Computed values

When Ca3Mg3Zn2 in P-62m, no. 189 is calculated with r2SCAN, the energy above the hull (EAH) is 76 meV per atom, the cohesion energy is 1.91 eV per atom, the DOS at the Fermi level is 0.70 per eV per atom, the unrenormalized Sommerfeld coefficient γ0 is 13.20 mJ/(mol K²) and the density is 2.50 g/cm^3.
When HfMo2 in Fd-3m is calculated with r2SCAN, the mass-specific heat capacity at 300 K is 0.195 J/g·K and the molar electronic heat capacity Ce is 1.2 J/(mol K).
When ZnMn4N5 in I4/m is calculated with r2SCAN, harmonic, the r2SCAN first phonon gap ω_top/ω_bottom (no gap = 1) is 1.07, the vibrational zero-point energy at the r²SCAN level is 59.4 meV per atom, the r2SCAN vibrational entropy at 298 K is 192 J/(mol K) and the volumetric heat capacity at 298 K in the harmonic approximation (r2SCAN) is 3.63 MJ/(m³·K).
When Sc5Rh6Zn in Immm, no. 71 is calculated with r2SCAN, the energy above the hull (EAH) is 5 meV per atom, the cohesion energy is 5.52 eV per atom, the DOS at the Fermi level is 0.27 per eV per atom, the unrenormalized Sommerfeld coefficient γ0 is 7.7 mJ/(mol K²) and the density is 7.89 g/cm^3.
When SrAg8Se6 in R-3, no. 148 is calculated with r2SCAN, the energy above the hull (EAH) is 62 meV per atom, the cohesion energy is 3.03 eV per atom, the DOS at the Fermi level is 0.50 per eV per atom, the unrenormalized Sommerfeld coefficient γ0 is 17.5 mJ/(mol K²) and the density is 7.04 g/cm^3.
When BaAu2In in R-3m, no. 166 is calculated with r2SCAN, the energy above the hull (EAH) is 79 meV per atom, the cohesion energy is 3.46 eV per atom, the DOS at the Fermi level is 0.49 per eV per atom, the unrenormalized Sommerfeld coefficient γ0 is 4.60 mJ/(mol K²), the density is 9.64 g/cm^3 and the formation energy E_f calculated with spin–orbit coupling (SOC) is -0.639 eV per atom.
We ran r2SCAN+rVV10 on CaBi2Sb in P4/mmm, no. 123 and found that its energy above the hull (EAH) is 126 meV per atom, its cohesion energy is 2.95 eV per atom, its DOS at the Fermi level is 0.41 per eV per atom, its unrenormalized Sommerfeld coefficient γ0 is 3.92 mJ/(mol K²), its density is 8.24 g/cm^3 and its formation energy E_f calculated with spin–orbit coupling (SOC) is -0.411 eV per atom.
When CaHf8S16 in P-3m1, no. 164 is calculated with r2SCAN+rVV10, the energy above the hull (EAH) is 7 meV per atom, the cohesion energy is 6.05 eV per atom, the DOS at the Fermi level is 0.34 per eV per atom, the unrenormalized Sommerfeld coefficient γ0 is 20.2 mJ/(mol K²), the density is 5.76 g/cm^3 and the formation energy E_f calculated with spin–orbit coupling (SOC) is -1.849 eV per atom.
When HfGe in Fm-3m is calculated with r2SCAN, the phonon entropy Sph(50 K) is 7.6 J/(mol K), the phonon entropy Sph(100 K) is 24.2 J/(mol K), the phonon entropy Sph(200 K) is 51.4 J/(mol K), the phonon entropy Sph(298 K) is 69.8 J/(mol K), the phonon entropy Sph(600 K) is 103.6 J/(mol K) and the phonon entropy Sph(1000 K) is 128.8 J/(mol K).
We ran PBEsol+DMFT on TaNbWMo in I4/mmm, no. 139 and found that its linear specific heat coefficient γ is 5.808 mJ/(mol K²).
We ran r2SCAN on Sr3In2Sn4 in C2/m and found that its energy above the hull (EAH) is 62 meV per atom, its cohesion energy is 3.14 eV per atom, its DOS at the Fermi level is 0.38 per eV per atom, its unrenormalized Sommerfeld coefficient γ0 is 8.10 mJ/(mol K²), its density is 5.43 g/cm^3 and its formation energy E_f calculated with spin–orbit coupling (SOC) is -0.566 eV per atom.
We ran r2SCAN on HfCrAs in P-62m, no. 189 and found that its energy above the hull (EAH) is 130 meV per atom, its cohesion energy is 4.88 eV per atom, its DOS at the Fermi level is 0.63 per eV per atom, its unrenormalized Sommerfeld coefficient γ0 is 4.41 mJ/(mol K²), its density is 10.36 g/cm^3 and its formation energy E_f calculated with spin–orbit coupling (SOC) is -0.637 eV per atom.
When Sc3InN2 in P63/mmc is calculated with r2SCAN, the equilibrium volume at 300 K is 15.30 Å^3/atom, the mass density at 300 K is 5.02 g/cm^3, the B_static is 129 GPa, the bulk modulus of elasticity at 0 K is 126 GPa, the bulk modulus of elasticity at 300 K is 124 GPa and the Cp at 300 K is 126.0 J/(mol K).
We ran r2SCAN on Ba2Au4Zn3Al in P-4m2, no. 115 and found that its energy above the hull (EAH) is 28 meV per atom, its cohesion energy is 3.14 eV per atom, its DOS at the Fermi level is 0.44 per eV per atom, its unrenormalized Sommerfeld coefficient γ0 is 10.5 mJ/(mol K²), its density is 9.41 g/cm^3 and its formation energy E_f calculated with spin–orbit coupling (SOC) is -0.575 eV per atom.
When Y3ScO6 in R-3, no. 148 is calculated with r2SCAN, the molar heat capacity at constant volume at 50 K is 20 J/(mol K), the molar heat capacity at constant volume at 100 K is 73 J/(mol K), the molar heat capacity at constant volume at 200 K is 158 J/(mol K), the molar heat capacity at constant volume at 298 K is 198 J/(mol K), the molar heat capacity at constant volume at 600 K is 234 J/(mol K) and the molar heat capacity at constant volume at 1000 K is 244 J/(mol K).
We ran r2SCAN on L21 Co2FeSi and found that its molar heat capacity at constant volume at 50 K is 7.6 J/(mol K), its molar heat capacity at constant volume at 100 K is 38.4 J/(mol K), its molar heat capacity at constant volume at 200 K is 75.2 J/(mol K), its molar heat capacity at constant volume at 298 K is 87.6 J/(mol K), its molar heat capacity at constant volume at 600 K is 96.4 J/(mol K) and its molar heat capacity at constant volume at 1000 K is 98.4 J/(mol K).
We ran PBEsol on BeCd3Te4 in I-42m and found that its softest optical mode frequency at q = 0 (negative if unstable) is 41.32 cm⁻¹, its αV/3 (300 K) is 5.934 ppm/K, its Grüneisen γ(300 K) is 0.637, its Cp (300 K) is 188.88 J/(mol K) and its third-law entropy at 298.15 K is 338.72 J/(mol K).
When double perovskite Sr2CeIrO6 is calculated with r2SCAN, the molar heat capacity at constant volume at 50 K is 44 J/(mol K), the molar heat capacity at constant volume at 100 K is 105 J/(mol K), the molar heat capacity at constant volume at 200 K is 176 J/(mol K), the molar heat capacity at constant volume at 298 K is 208 J/(mol K), the molar heat capacity at constant volume at 600 K is 237 J/(mol K) and the molar heat capacity at constant volume at 1000 K is 245 J/(mol K).
We ran PBEsol+DMFT on WCo4Al3 in I4/mmm (on the lattice of WRu4Al3) and found that its linear specific heat coefficient γ is 70.520 mJ/(mol K²).
We ran r2SCAN on La6Mg23Bi in Fm-3m, no. 225 and found that its energy above the hull (EAH) is 0.0 meV per atom, its cohesion energy is 2.38 eV per atom, its DOS at the Fermi level is 0.61 per eV per atom, its unrenormalized Sommerfeld coefficient γ0 is 43.2 mJ/(mol K²), its density is 3.33 g/cm^3 and its formation energy E_f calculated with spin–orbit coupling (SOC) is -0.206 eV per atom.
When RhB in F-43m is calculated with a learned potential, harmonic, on a structure that the potential relaxed and DFT didn't, the first phononic band gap edge ratio from a machine-learned interatomic potential (upper/lower, 1 when there is no gap) is 2.17, the zero-point vibrational energy (ZPVE) from a machine-learning interatomic potential is 66.3 meV per atom and the vibrational entropy at 298 K by a learned potential is 47.2 J/(mol K).
When Ca2LaAl9 in R-3m, no. 166 is calculated with r2SCAN, the energy above the hull (EAH) is 0.0 meV per atom, the cohesion energy is 3.71 eV per atom, the DOS at the Fermi level is 0.48 per eV per atom, the unrenormalized Sommerfeld coefficient γ0 is 13.6 mJ/(mol K²) and the density is 3.12 g/cm^3.
When Rb3LiSc2Cl9 in P-3m1 is calculated with r2SCAN+rVV10, the energy above the hull (EAH) is 17 meV per atom, the cohesion energy is 4.00 eV per atom, the DOS at the Fermi level is 0.29 per eV per atom, the unrenormalized Sommerfeld coefficient γ0 is 10.5 mJ/(mol K²) and the density is 2.91 g/cm^3.
When CrV2CN2 in I4/mmm, no. 139 is calculated with PBEsol+DMFT (remark: not the ground state), the linear specific heat coefficient γ is 20.532 mJ/(mol K²).